Calculated properties

Within HSE06, NaTiSe<sub>4</sub> (space group P2<sub>1</sub>/c, #14) is found to have a unit-cell volume (48 atoms) of 1212 Å³ and a volume per atom of 25.24 Å³. Ba<sub>2</sub>ZrRuO<sub>6</sub> (space group Fm-3m, #225) was studied in r2SCAN, where its unit-cell volume (Z = 4) equals 550.4 Å³ and its volume per atom equals 13.76 Å³. GeSiC2 (space group P3m1) was studied in GFN1-xTB (tight binding), where its volume of the conventional unit cell equals 47.20 Å³ and its number of formula units Z equals 1. RbHSe (space group P-1) was studied in HSE06, where its cell volume (Z = 2) equals 180.9 Å³. Within r2SCAN, SrHfCu10 (space group Pmmm) is found to have a volume of the conventional unit cell of 174.4 Å³, a number of atoms in the cell of 12 and a volume per atom of 14.53 Å³. NaGa(PO<sub>4</sub>)F (space group C2/c, #15) was studied in r2SCAN, where its volume of the conventional unit cell equals 347.2 Å³ and its number of formula units Z equals 4. Within LDA, Ag<sub>2</sub>CdSnSe<sub>3</sub>Te (space group Cm, #8) is found to have a unit cell volume of 449.8 Å³ and a number of atoms in the cell of 16. Rb<sub>2</sub>Ag<sub>2</sub>Ti<sub>2</sub>PN<sub>3</sub> (space group Fmm2, #42) was studied in PW91, where its conventional cell volume equals 866.5 Å³ and its number of atoms in the cell equals 40. Within LDA, PdCoSi2 (space group P21/m) is found to have a volume of the unit cell (8 atoms) of 101.4 Å³. CrSbS<sub>2</sub> (space group P2<sub>1</sub>/m, #11) was studied in r2SCAN, where its cell volume V equals 168.8 Å³ and its number of formula units Z equals 2. Within PET-MAD-S 1.6+D3(BJ) (machine-learned potential), Hg<sub>4</sub>CdSe<sub>4</sub>Te (space group Imm2, #44) is found to have a cell volume V of 604.3 Å³ and a number of formula units Z of 2. Within r2SCAN, Ti4NbSiSb2 (space group I4/mcm) is found to have a unit cell volume of 560.3 Å³ and a number of atoms in the cell of 32. Within r2SCAN+D3(BJ), Sb (space group Im-3m, #229) is found to have a conventional cell volume (2 atoms) of 52.48 Å³. B<sub>4</sub>Sb<sub>3</sub>P (space group P-43m, #215) was studied in PBEsol, where its unit cell volume (Z = 1) equals 129.0 Å³ and its volume per atom equals 16.12 Å³. Sc<sub>2</sub>MnAuC (space group P4/mmm, #123) was studied in PET-OMat-S (machine-learned potential) (remark: not the ground state), where its conventional cell volume (Z = 1) equals 77.66 Å³. Within LDA, Rb<sub>3</sub>BAs<sub>2</sub> (space group C2/c, #15) is found to have a cell volume of 761.0 Å³ and a number of formula units Z of 4.